Simulation summary

compound & symmetry & case & functional & remark & result \\
\hline
ordered MnAl1.5Ga1.5 & No. 35 & - & HSE06 & - & average DOS within approximately ±0.2 eV of the Fermi level 0.333 states/eV per atom; spin polarisation in the vicinity of the Fermi level -14.54 %; highest spin magnetic moment among all atomic sites 3.611 μB \\
TiPtZnIn & F-43m & - & optB88-vdW & doubtful: the average over energy may be far from the value at the Fermi level itself, and can even change the other way & average DOS within approximately ±0.2 eV of the Fermi level 0.594 states/eV per atom \\
titanium gallium carbide (Ti2GaC) & No. 160 & (11-20) slab, 9.1 Å film & HSE06 & - & average DOS within approximately ±0.2 eV of the Fermi level 0.473 states/eV per atom \\
Fe-Pt-Pd compound Fe5PtPd4 & No. 123 & - & r2SCAN & - & average DOS within approximately ±0.2 eV of the Fermi level 0.618 states/eV per atom; spin polarisation in the vicinity of the Fermi level -59.55 %; highest spin magnetic moment among all atomic sites 3.279 μB \\